{"compound": "SbAsP₂", "space_group": "#8", "method": "r2SCAN+rVV10", "RMS atomic displacement (P, a axis, 298 K) [Å]": 0.128, "root-mean-square displacement of phosphorus atoms along b at 298 K [Å]": 0.098, "root-mean-square displacement of phosphorus along the c axis at 298 K [Å]": 0.131}